Computed values

formula, symmetry, measured, functional, remark, ΔEf [eV/atom]
β-Mo2NdRbO8, -, -, DFT (r2SCAN), -, -2.62
MoSi2-type AlAu2, -, AlAu2 (γ): formation enthalpy = -104.7 kJ/mol, DFT (r2SCAN), -, -0.31
ZnBeGe2P2As2, "P1, #1", -, DFT (r2SCAN), -, -0.27
CuGeSb, P213, -, DFT (PBEsol), -, 0.12
VFeRuIr, Pmmm, -, DFT (r2SCAN), -, -0.26
C15H10N4O2, "P-1, #2", -, r²SCAN+rVV10, -, -0.07
Fe7Ta4Si6, "Im-3m, #229", -, DFT (r2SCAN), -, -0.34
Ga2InP2As, "P1, #1", -, OFR2, doubtful: it includes the strain energy of another functional's geometry, -0.38
MoMg2Na3O6, "C2/m, #12", -, r²SCAN+U, -, -2.35
LiN2, "R-3m, #166", -, vdW-DF3-opt2, -, -0.39
KRhSnO4, Imma, -, DFT (r2SCAN), -, -1.43
La2CuInSe4, Cmcm, -, r²SCAN+rVV10, -, -1.52
Hf2SnO5, Pnma, -, r²SCAN+rVV10, -, -3.19
Zn2NiSc, "Cmcm, #63", -, DFT (r2SCAN), -, -0.41
V2PuRbO8, "C2/m, #12", -, r²SCAN+U, -, -2.56
Zr2As, "I4/mmm, #139", -, DFT (r2SCAN), -, -1.02
PtRu4Ti3, "Pmmm, #47", -, LAK, doubtful: it includes the strain energy of another functional's geometry, -0.58
W2Ru2Cu3Ni, Fmmm, -, RPA@r²SCAN, -, 0.23
CuIn27As27I, R3, -, HSEsol, -, -0.32
kappa-NiW4Hf9, -, -, DFT (r2SCAN), -, -0.15
IrCrCaO6, "P-31c, #163", -, DFT (r2SCAN), -, -1.82
Zn3Ag2Ba3, "Cmcm, #63", -, DFT (r2SCAN), -, -0.22
AlZnON, "Pmc21, #26", -, DFT (r2SCAN), -, -1.70
Mo2Nb3TiC3, "P3m1, #156", -, DFT (r2SCAN), -, -0.50
Co7Li9O16, "P-1, #2", -, r²SCAN+U, -, -1.68
YbHf6O10N2, P1, -, r²SCANh, -, -3.40
CaSr2NAs, "P4/mmm, #123", -, DFT (PBEsol), -, -1.01
Bi2AgSc, "P4/nmm, #129", -, r²SCAN+rVV10, -, -0.32
Li3Y3Pd2PtSi3, Imm2, -, revTPSS, doubtful: it includes the strain energy of another functional's geometry, -0.75
SnBaLi2Te2Se2, "Fmm2, #42", -, DFT (PBEsol), -, -1.02
InAu3Ba3, "C2/m, #12", -, DFT (r2SCAN), -, -0.73
Pt3Co, "Imm2, #44", -, DFT (r2SCAN), -, -0.04